Calculated properties

crystal  symmetry  case  method  result
Pd(100) grown on CaGeN2(001)  -  -  r2SCAN+rVV10  smallest cross-interface atomic separation 2.01 Å; interface dipole Δ 1.31 eV
AgBO2  C2/c, No. 15  valence-band holes  HSE06+SOC  peak thermoelectric power factor per relaxation time at 300 K 11 ×10¹⁰ W/(m K² s); peak thermoelectric power factor per relaxation time at 600 K 29 ×10¹⁰ W/(m K² s); peak thermoelectric power factor per relaxation time at 900 K 41 ×10¹⁰ W/(m K² s)
Cu7PtAu  Imm2  -  PBEsol  near-Fermi-level density of states (DOS, window half-width ≈ 0.2 eV) 0.319 states/eV per atom
Ca2PdNi3As4  P-4m2, No. 115  neutral Ni vacancy (V_Ni) (4-fold site), periodic cell with 30 atoms  r2SCAN  mean radial shift ⟨Δr⟩ of the defect's first neighbours (negative if inward) 0.134 Å; maximum host-atom displacement Δr_max 0.153 Å
NaMgIrH6  P-43m  -  r2SCAN  average QTAIM atomic volume of Na 8.5 Å^3; average QTAIM atomic volume of Mg 5.9 Å^3; average QTAIM atomic volume of Ir 20.4 Å^3; average QTAIM atomic volume of H 7.8 Å^3
LaYZn2As2O2  P4mm  -  r2SCAN  conduction-band effective mass 0.27 m_e
ordered Mg0.2Cd0.8S  R3m, No. 160  n-type conduction  HSE06+SOC  thermoelectric power at 600 K and a carrier density of 1e+18 cm⁻³ -376 μV/K; thermoelectric power at 600 K and a carrier density of 1e+19 cm⁻³ -189 μV/K; thermoelectric power at 600 K and a carrier density of 1e+20 cm⁻³ -56 μV/K
K2InBiI6  R3, No. 146  -  r2SCAN  ΔHf -1.13 eV atom⁻¹
BaSb2O4  R-3m, No. 166  -  rVV10  lowest optical phonon frequency at Γ (imaginary shown as negative) 52.00 cm⁻¹
Hf3Ga4  Cmcm, No. 63  -  r2SCAN  imaginary part of the interband dielectric function at 3 eV 15; imaginary part of the interband dielectric function at 5 eV 12
GeSb4S7  P21/m  S on Sb's site, site 2e at 0.84 0.25 0.03  HSE06  (−1/+1) charge transition level above the VBM 0.56 eV; (−1/+1) charge transition level below the CBM 1.07 eV
Ag5In2Ga4  C2/m  -  r2SCAN  principal EFG component Vzz at the In site 4.11 ×10²¹ V/m²; (Vxx − Vyy)/Vzz at the In site 0.68; In quadrupolar coupling constant CQ (absolute value) 76.7 MHz; highest NQR transition frequency for In 12.3 MHz